Computed values

compound & space group & theory & result \\
\hline
Co$_2$SbO$_6$ & P$\bar{3}$1m & r²SCAN & unit cell volume (9 atoms) 84.60 Å³ \\
ordered In$_{0.5}$Ga$_{0.5}$N & Cm & PET-OMat-S (machine-learned potential) & unit cell volume 221.2 Å³; number of atoms in the cell 16; volume per atom 13.83 Å³ \\